Computed values

Formula; Symmetry; Theory; Result
wurtzite SiGe; P63mc; PET-OMat-S (machine-learned potential); "cell volume V 87.80 Å³; number of atoms in the cell 4; volume per atom 21.95 Å³"
Zn₆S₅Se; P3m1, no. 156; GGA-PBEsol; unit cell volume (Z = 1) 236.7 Å³
A15 Ta₃Sn; -; DFT-LDA; unit cell volume (Z = 2) 141.9 Å³
magnesium scandium sulfide thiospinel; -; PET-MAD-S 1.6 (machine-learned potential); "unit-cell volume (56 atoms) 1212 Å³; volume per atom 21.65 Å³"
Ga2Te5; Cmc21; PET-OMat-S+D3(BJ) (machine-learned potential); unit-cell volume (28 atoms) 866.9 Å³
Ag₃TiSe₄; P4̄3m, no. 215; r²SCAN+rVV10; "unit cell volume 232.4 Å³; number of atoms in the cell 8; volume per atom 29.05 Å³"
monoclinic cupric oxide; -; r²SCAN+U; "unit cell volume 84.88 Å³; number of formula units Z 4; volume per atom 10.61 Å³"
Ba3Fe2Sc2Nb2As2N6S; I4/mmm; r2SCAN meta-GGA; volume of the unit cell (36 atoms) 637.9 Å³